At the vdW-DF-cx level, S1 Se1 Si1 (space group P2_1/c, no. 14) shows a unit-cell volume of 295.4 Å³, a number of atoms in the cell of 12 and a volume per atom of 24.62 Å³. At the r2SCAN meta-GGA level, Hf2 Ni3 Pt3 (space group Pmmm, no. 47) shows a cell volume (8 atoms) of 115.8 Å³. At the PET-OMAD-S (machine-learned potential) level, Ba1 Cs1 In1 P2 (space group P-4m2, no. 115) shows a unit cell volume of 202.0 Å³, a number of formula units Z of 1 and a volume per atom of 40.41 Å³. At the r2SCAN meta-GGA level, Ba6 Ca5 Sr1 (space group Cmmm, no. 65) shows a unit cell volume (Z = 2) of 1341 Å³. At the PET-OMAD-S (machine-learned potential) level, wurtzite lithium bromide shows a volume of the conventional unit cell (Z = 2) of 97.99 Å³. At the r2SCAN+D3(BJ)-ATM level, In2Sb2Te5S (space group Cm) shows a cell volume V of 621.5 Å³ and a number of atoms in the cell of 20. According to HSE06+D3, S3 Se3 Zr2 (space group Pm, no. 6) has a unit-cell volume (8 atoms) of 168.3 Å³. At the r2SCAN meta-GGA level, Ag10 Ba1 La1 (space group Pmmm, no. 47) shows a cell volume of 263.5 Å³ and a number of atoms in the cell of 12. At the MACE-MPA-0 (machine-learned potential) level, Ca1 Mg1 P1 (space group I4/mmm, no. 139) shows a unit cell volume of 255.6 Å³ and a number of formula units Z of 4. At the SevenNet-0+D3(BJ) (machine-learned potential) level, α-divanadium pentoxide (space group Pmmn, no. 59) shows a unit cell volume of 184.5 Å³, a number of atoms in the cell of 14 and a volume per atom of 13.18 Å³. According to DFT (PBEsol), RbCrVCl6 (space group P312) has a volume of the unit cell (9 atoms) of 244.6 Å³. According to r2SCAN meta-GGA, CaAg5Ga2 (space group Immm) has a unit-cell volume (Z = 2) of 312.5 Å³. According to DFT (PBEsol), Mg6SiSn2 (space group Immm) has a cell volume V (18 atoms) of 431.7 Å³ and a volume per atom of 23.98 Å³. According to PET-OMat-S (machine-learned potential), L12 Pd3Pb has a volume of the conventional unit cell (4 atoms) of 69.54 Å³. According to r2SCAN meta-GGA, Ti3BiTe (space group P21/m) has a conventional cell volume (10 atoms) of 217.3 Å³. At the r2SCAN meta-GGA level, Mg1 Se2 Te2 Zn3 (space group Amm2, no. 38) shows a cell volume of 425.8 Å³ and a number of atoms in the cell of 16. At the SevenNet-l3i5 (machine-learned potential) level, Li2 Nb1 S6 Ta1 (space group R3, no. 146) shows a unit cell volume (hexagonal axes) of 583.5 Å³ and a number of formula units Z of 3. At the MS0 level, Ag3AuSn2 (space group P-3m1) shows a cell volume of 116.3 Å³ and a number of formula units Z of 1. According to DFT (PBEsol), chalcopyrite AgInSe2 (space group I-42d) has a volume of the conventional unit cell (16 atoms) of 444.8 Å³. At the DFT (PBE) level, Ce1 Ni4 Si1 (space group Cmmm, no. 65) shows a volume of the unit cell (12 atoms) of 166.8 Å³. According to r2SCAN meta-GGA, TiFeCoGe (space group F-43m) has a volume of the unit cell (16 atoms) of 195.7 Å³. According to DFT-LDA, Hf1 Ir9 Nb2 (space group P-3m1, no. 164) has a unit cell volume of 174.5 Å³ and a number of formula units Z of 1. At the r2SCAN+rVV10 level, Ge1 Se3 (space group Cc, no. 9) shows a unit-cell volume (Z = 4) of 437.0 Å³. According to MACE-MPA-0 (machine-learned potential), B2 AlRu (space group Pm-3m, no. 221) has a unit-cell volume of 27.25 Å³ and a number of formula units Z of 1.